Computed values

r²SCAN+U gives Rb2NaCrO4 (P21) a saturation magnetization of 0.084 T.
r²SCAN+U predicts that Rb₂AgPuBr₆ (rubidium silver plutonium bromide) (P2₁/c) has a saturation magnetization of 0.17 T.